| Formula | Space group | Functional | Remark | Energy relative to the P63/mmc phase [meV per atom] |
|---|---|---|---|---|
| LaAl3 | R-3m, #166 | hybrid DFT (HSE06) | doubtful: it includes the strain energy of another functional's geometry | 80.45 |